Computed values

We ran DFT (r2SCAN) on LaRh2SnGe in P4/nmm and found that its C11 is 185 GPa, its C12 is 90.0 GPa, its C13 is 114 GPa, its C33 is 178 GPa, its C44 is 50.2 GPa and its C66 is 53.1 GPa.